DFT results

PET-OMat-S (machine-learned potential) predicts that cesium hexafluorostannate(IV) in P-3m1 has a volume of the unit cell (Z = 1) of 186.1 Å³ and a volume per atom of 20.68 Å³.
PBEsol gives SnSb2O6 in C2/c a volume of the unit cell (36 atoms) of 462.4 Å³.
r2SCAN+rVV10 predicts that CaHf(AsO<sub>4</sub>)<sub>2</sub> in C2/m has a volume of the unit cell (24 atoms) of 328.8 Å³.
PBE gives rock-salt titanium(IV) carbide in Fm-3m a volume of the unit cell of 81.10 Å³ and a number of atoms in the cell of 8.
AM05 predicts that Al<sub>3</sub>PAs<sub>2</sub> in P3m1 has a volume of the unit cell of 265.6 Å³ and a number of formula units Z of 2.
PBEsol predicts that HfTiNbN<sub>3</sub> in Imm2 has a volume of the unit cell of 125.5 Å³, a number of atoms in the cell of 12 and a volume per atom of 10.46 Å³.
AM05 gives silicon hexaboride in Pm-3m a volume of the unit cell (7 atoms) of 69.57 Å³ and a volume per atom of 9.939 Å³.
r2SCAN+D3(BJ) gives TiSnPtSe<sub>6</sub> in P3m1 a volume of the unit cell (Z = 1) of 209.2 Å³.
PBEsol gives BaZnGe in P6<sub>3</sub>/mmc a volume of the unit cell (Z = 2) of 160.8 Å³.
PBE gives ZnTeO<sub>4</sub> in Pnma a volume of the unit cell (24 atoms) of 338.1 Å³ and a volume per atom of 14.09 Å³.
r²SCAN predicts that Ba4NiO5 in Immm has a volume of the unit cell of 367.8 Å³ and a number of atoms in the cell of 20.
LDA gives Ge2Se3 in R-3m a volume of the unit cell (hexagonal axes, 15 atoms) of 313.5 Å³.